tetragonal CoNiSi4 [P4/mmm, No. 123] by PET-OMat-S (machine-learned potential) -> unit cell volume 77.65 Å³, number of atoms in the cell 6
KGaOTe [Pmm2] by PBEsol+D3(BJ) -> unit cell volume 97.00 Å³, number of formula units Z 1